Simulation summary

r2SCAN + SOC run on GeSe (space group R-3m), holes (remark: The undoped crystal's own electrons and holes change the coefficient by 10 μV/K or more up to 10¹⁹ per cm³ at 300 K, up to 10²⁰ at 600 K and up to 10²⁰ at 900 K, and the second set's often at heavier doping and lower temperature too. Those values, of which some even have their sign reversed, hang on the gap, and on giving electrons and holes the same relaxation time. r2SCAN usually makes a gap too narrow. HSE06 gives these bands a gap of 0.23 eV) finished: thermopower at 900 K for a doping level of 1e+18 cm⁻³ = -75 μV K⁻¹, thermopower at 900 K for a doping level of 1e+19 cm⁻³ = -55 μV K⁻¹, thermopower at 900 K for a doping level of 1e+20 cm⁻³ = 94 μV K⁻¹
DFT (r2SCAN) run on AuCuPdSc (space group No. 216) finished: atomic volume = 16 Å3/atom